| compound | space group | theory | volume [Å³ per atom] |
|---|---|---|---|
| B2 PdAl | - | r2SCAN meta-GGA | 14.2 |
| ordered Cd0.125Zn0.875 | P-6m2 | r2SCAN meta-GGA | 15.8 |